Computed values

formula  method  remark  result
film of F-43m BP(110) on P-3m1 HfS2(0001)  r2SCAN+rVV10  -  work of separation 0.29 J/m²; shortest distance across 3.46 Å; interface dipole 0.04 eV
film of Fm-3m NaF(100) on P213 RuSi(100)  r2SCAN+rVV10  -  work of separation 0.751 J/m²; shortest distance across 2.34 Å; interface dipole -1.44 eV
film of R-3m NaLuS2(10-14) on F-43m ZnSe(110)  r2SCAN+rVV10  -  work of separation 0.54 J/m²; shortest distance across 2.40 Å; interface dipole -0.94 eV
Ni(001) deposited on WO3(−101) (monoclinic tungsten trioxide structure)  r2SCAN+rVV10  this method failed a lab check: a work of adhesion's change between two substrates  work of separation 1.07 J/m²; work of adhesion (at most twice the metal's surface energy) 1.07 J/m²; contact angle 129 degrees
Fm-3m Rh(110) on F-43m SiC(110)  r2SCAN+rVV10  this method failed a lab check: work of separation  work of separation 3.86 J/m²
Sb(0001) on HfN(001) (rock salt structure)  r2SCAN+rVV10  -  work of separation 1.23 J/m²; work of adhesion (at most twice the metal's surface energy) 0.601 J/m²; contact angle 0 degrees; spacing 2.81 Å
film of Fm-3m KCl(110) on Fm-3m CaF2(110)  r2SCAN+rVV10  -  work of separation 0.372 J/m²; shortest distance across 2.57 Å; interface dipole 0.579 eV
Fm-3m VN(100) on Fm-3m Cs2PtCl6(100)  r2SCAN+rVV10  this method failed a lab check: work of separation  work of separation 0.229 J/m²
film of P-3m1 NiTe2(0001) on Pm-3m Sr3SnO(100)  r2SCAN+rVV10  -  work of separation 1.50 J/m²; shortest distance across 3.15 Å; contact potential 1.70 eV
film of R32 Ni3S2(21-31) on Fddd RuAl2(001)  r2SCAN+rVV10  this method failed a lab check: work of separation  work of separation 1.80 J/m²
Cr(110) on HfO2(101) (tetragonal zirconia structure)  r2SCAN+rVV10  this method failed a lab check: a work of adhesion's change between two substrates  work of separation 2.03 J/m²; work of adhesion (at most twice the metal's surface energy) 2.03 J/m²; contact angle 111 degrees
film of Pnna BiTaO4(010) on C2/c BiO2(100)  r2SCAN+rVV10  -  work of separation 1.76 J/m²; shortest distance across 2.15 Å; interface dipole -0.04 eV
film of P21/m MoTe2(001) on Pm-3m LaMg(110)  r2SCAN+rVV10  -  work of separation 1.43 J/m²; shortest distance across 2.99 Å; contact potential 1.31 eV
film of Pm-3m HoHg(111) on P42/nmc HgI2(001)  r2SCAN+rVV10  this method failed a lab check: work of separation  work of separation 1.93 J/m²
film of Fd-3m Lu2Sn2O7(110) on Ama2 Sr2SnS4(100)  r2SCAN+rVV10  -  work of separation 0.961 J/m²; shortest distance across 2.20 Å; interface dipole -0.218 eV
film of P6/mmm YSi2(11-20) on P-3m1 Zr5Te6(11-20), coincidence cell 2  r2SCAN+rVV10  -  work of separation 1.45 J/m²; shortest distance across 2.62 Å; contact potential 0.150 eV
film of Cmc21 MoP2(010) on P42/mnm IrO2(110)  r2SCAN+rVV10  -  work of separation 2.30 J/m²; shortest distance across 1.59 Å; contact potential -1.02 eV
film of P-3m1 MgAl2C2(10-11) on Pnma Sr2Ge(001)  r2SCAN+rVV10  -  work of separation 0.938 J/m²; shortest distance across 2.70 Å; interface dipole 0.664 eV
film of P-62m Pd2Ge(10-11) on Fm-3m NaI(110)  r2SCAN+rVV10  this method failed a lab check: work of separation  work of separation 0.74 J/m²
film of F-43m AlAs(110) on F-43m InSb(110)  r2SCAN+rVV10  -  work of separation 0.65 J/m²; shortest distance across 2.67 Å; interface dipole 0.21 eV
film of P-4m2 InGaP2(112) [zincblende (110)] on P-43m Cu3NbSe4(110)  r2SCAN+rVV10  -  work of separation 0.888 J/m²; shortest distance across 2.19 Å; interface dipole 0.208 eV
film of Fm-3m BaO(100) on R-3m NaLuS2(10-14)  r2SCAN+rVV10  -  work of separation 1.18 J/m²; shortest distance across 2.15 Å; interface dipole -3.11 eV
Pm-3m ZrIr3(111) on P-3m1 HfS2(0001)  r2SCAN+rVV10  this method failed a lab check: work of separation  work of separation 1.48 J/m²
film of P-4m2 AlGaAs2(112) [zincblende (110)] on F-43m GaN(110)  r2SCAN+rVV10  -  work of separation 1.65 J/m²; shortest distance across 1.86 Å; interface dipole 0.23 eV